Simulation summary

Task: estimate the r2SCAN result for the NbFeP(210) surface (space group Pnma, orthorhombic) (outermost layer P, subsurface Nb).
Answer: out-of-plane displacement of outer phosphorus atoms (positive away from the slab centre) 0.00 angstrom

Q: What does r2SCAN give for TiPd₄Pt (space group Cmmm, orthorhombic) (remark: metallic, and in good metals electrons carry most of the heat)?
A: The B/G ratio is 2.55, the longitudinal acoustic velocity is 4.95 km s⁻¹, the shear wave velocity is 2.51 km s⁻¹, the average sound speed v_avg is 2.81 km s⁻¹, the Debye characteristic temperature is 340 K and the minimum lattice thermal conductivity is 0.92 W/mK.

Q: What does PET-OMat-S (machine-learned potential) give for In₃PAsSb (space group P3m1, trigonal)?
A: The elastic stiffness coefficient c44 is 18.55 GPa, the VRH Poisson's ratio is 0.297, the Vickers hardness (empirical model) is 3.157 GPa, the vL (polycrystal) is 3.752 km s⁻¹, the transverse sound velocity vt of the polycrystalline aggregate is 2.016 km s⁻¹ and the elastic Debye temperature θD is 213.8 K.

Task: estimate the r2SCAN+rVV10 result for InGeS₃ (space group C2/m, monoclinic) (at 300 K).
Answer: median group velocity of heat-carrying phonons along the direction of highest thermal conductivity 2.1 km s⁻¹ and median τ of heat-carrying phonons along the κ_max direction 4.0 ps

Q: What does r2SCAN give for Y₂Ir₃Zn (space group R3̄m, rhombohedral)?
A: The imaginary dielectric function ε2 (interband only) at 3 eV is 14 and the imaginary dielectric function ε2 (interband only) at 5 eV is 7.1.

Q: What does r2SCAN give for Y₂Ni₃GaGe₄ (space group P4̄m2, tetragonal)?
A: The volume-normalised absorption cross-section of a small spherical particle in water over 400–700 nm is 15 μm²/μm³ and the volume-normalised absorption cross-section of a small spherical particle in water over 700–1350 nm is 7.0 μm²/μm³.

Q: What does r2SCAN+rVV10 give for Cs2AgBaCl5 (space group Cmc21)?
A: The conduction-band effective mass is 0.49 m_0.

Task: estimate the r2SCAN result for Ba₃In₉Sn₂ (space group Immm, orthorhombic).
Answer: nearest-neighbour spacing d(In–In) 2.91 angstrom, dNN(In–Sn) 3.02 angstrom and dNN(Ba–In) 3.66 angstrom

Task: estimate the PET-MAD-S 1.6 (machine-learned potential) result for IrRhIn₂ (space group Fm3̄m, cubic).
Answer: minimum optical phonon frequency ω_min at the Γ point (imaginary modes negative) 120.4 cm⁻¹

Q: What does r2SCAN+SOC give for GaAlNSb (space group Cc)?
A: The theoretical Eg is 0.78 eV.

Q: What does r2SCAN with HSE06 band edges give for a substitutional F impurity at the O site in Sc₆WO₁₂ (space group R3̄, rhombohedral) (site 18f at 0.02 0.22 0.39, in the growth that favours it most) (remark: further charges may be stable)?
A: The formation energy ΔEf with the Fermi level at the center of the bandgap is -0.76 eV.

Task: estimate the LDA result for a neutral Al vacancy (site 3 of 3) in InAl3P3As (space group Pmm2) (32-atom cell) (remark: doubtful).
Answer: net magnetic moment of the simulation cell (spin only) 0.931 Bohr magnetons

Task: estimate the PBEsol result for Ca4PBr5 (space group C2/m).
Answer: Hill shear modulus 13.43 GPa, isotropic Young's modulus in the Voigt–Reuss–Hill (VRH) scheme 33.48 GPa, VRH Poisson's ratio 0.247, vL (polycrystal) 3.476 km s⁻¹ and transverse sound velocity vt of the polycrystalline aggregate 2.016 km s⁻¹

Task: estimate the PET-OMat-S (machine-learned potential) result for Mn₂FeSi (space group F4̄3m, cubic) (remark: not the ground state).
Answer: vL (polycrystal) 7.426 km s⁻¹, transverse sound velocity vt of the polycrystalline aggregate 4.298 km s⁻¹ and elastic Debye temperature θD 638.9 K

Q: What does r2SCAN+rVV10 give for Si₀.₅₅N₀.₂₈C₀.₁₂H₀.₀₅ glass (2.424 g/cm3) (remark: a learned potential made the glass)?
A: The E-modulus is 158.201 GPa, the bond length (mean) is 1.949 angstrom, the formation energy per atom is -0.332 eV per atom and the mean normal stress (positive in compression) is -4.363 GPa.

Q: What does r2SCAN+rVV10 give for CuIn₂Se₃S (space group P1, triclinic)?
A: The mean atomic volume is 25.0 Å3/atom.

Q: What does PBEsol give for CrFeCoSi (space group F-43m)?
A: The minimum optical phonon frequency ω_min at the Γ point (imaginary modes negative) is 239.4 cm⁻¹.

Task: estimate the r2SCAN result for CaAuSi (space group C2/m, monoclinic).
Answer: Ca-3d N(EF) per eV per Ca atom 0.30, Au-5d N(EF) per eV per Au atom 0.081 and Si-3p N(EF) per eV per Si atom 0.43

Q: What does r2SCAN give for TiAsTe (space group Immm, orthorhombic)?
A: The Re(ε) at 633 nm is 8.6 and the dielectric loss factor ε″ at 633 nm wavelength is 20.

Task: estimate the r2SCAN result for Mg₁₇Al₁₂ (space group I4̄3m, cubic).
Answer: 3p orbital population per Al atom (occupied states) 3.0 and DOS-weighted average of E − EF over occupied Al 3p states -3.23 eV

Q: What does r2SCAN+rVV10 give for amorphous Zr62Ti38 oxide (remark: a learned potential made the glass; this method failed its lab check; its conductivities tend to be low)?
A: The Allen-Feldman thermal conductivity at 100 K is 0.489 W/mK, the Allen-Feldman thermal conductivity at 150 K is 0.715 W/mK, the Allen-Feldman thermal conductivity at 200 K is 0.880 W/mK, the Allen-Feldman thermal conductivity at 250 K is 0.997 W/mK, the Allen-Feldman thermal conductivity at 400 K is 1.18 W/mK and the Allen-Feldman thermal conductivity at 500 K is 1.24 W/mK.

Task: estimate the r2SCAN + SOC result for SrCaMgSbAs (space group Cmc2₁, orthorhombic).
Answer: valence-band spin splitting 74 meV, linear-in-k valence-band spin-splitting parameter 0.92 eV Å and conduction-band spin splitting 0.00 meV

Task: estimate the r2SCAN+rVV10 result for Rb₇O₂BrCl₂ (space group Imm2, orthorhombic).
Answer: dNN(Rb–O) 2.54 angstrom, dNN(Rb–Cl) 3.22 angstrom and dNN(Rb–Br) 3.45 angstrom

Task: estimate the r2SCAN result for Ag3BSe4 (space group Pmn21).
Answer: ΔHf -0.07 eV per atom

Task: estimate the PBEsol result for ScFeO3 (space group R-3c) (remark: doubtful).
Answer: mean atomic volume 9.4 Å3/atom

Q: What does PBEsol give for MnCoP₄ (space group P2/m, monoclinic)?
A: The total magnetic moment per atom is 0.11 Bohr magnetons per atom.

Q: What does HSE06 give for rock salt lead(II) telluride (space group Fm3̄m, cubic)?
A: The theoretical Eg is 1.20 eV.
Experiment gives it a band gap of 0.32 eV (rock salt, 300 K).

Task: estimate the r2SCAN with HSE06 band edges result for a substitutional Ni impurity at the Li site in LiTaO₃ (lithium tantalate) (space group Pnma, orthorhombic) (remark: further charges may be stable).
Answer: (3+/2+) CTL above the VBM 1.06 eV, (3+/2+) CTL below the CBM 3.18 eV, (2+/+) CTL above the VBM 1.55 eV, (2+/+) CTL below the CBM 2.69 eV and (+/0) CTL above the VBM 3.99 eV

Task: estimate the PBE0 result for a substitutional Ti impurity at the Zr site neighboring a substitutional Ge impurity at the Zr site in monoclinic zirconium oxide (space group P2₁/c, monoclinic) (remark: the host may rearrange around Ge_Zr–Ti_Zr(+2)).
Answer: (2+/+) CTL above the VBM 0.73 eV

Q: What does DD-PBE0 give for a neutral vacancy on the Bi sublattice in LaBiO₃ (space group P2₁/c, monoclinic) (40-atom cell) (remark: doubtful)?
A: The theoretical widest DOS gap near the Fermi level EF is 1.481 eV.

Q: What does r2SCAN with hybrid band edges give for amorphous Si0.7Y0.3O1.13N0.48 on GaN (remark: a learned potential made the glass)?
A: The Ev(GaN) - Ev(Si₀.₇Y₀.₃O₁.₁₃N₀.₄₈) is 0.261 eV.

Task: estimate the r2SCAN result for Ta₄ZnB (space group P4/mcc, tetragonal).
Answer: Fermi-level DOS including spin-orbit effects 0.50 per eV per atom and cohesive energy with SOC 6.64 eV per atom